Computed values

r²SCAN, from the optical spectrum run on La9Cu4Pd5O18 (P4/mmm) finished: ω_p,intra = 4.13 eV
r²SCAN, from the optical spectrum run on ScHf4N4 (I4/m) finished: ω_p,intra = 4.25 eV